DFT results

- MgSi2B12 (Pnma, no. 62): r²SCAN net moment 0.0 μB/atom
- ScAs3O9 (Cc, no. 9): HSE calculated least direct gap 5.48 eV, calculated band gap with spin-orbit coupling 5.40 eV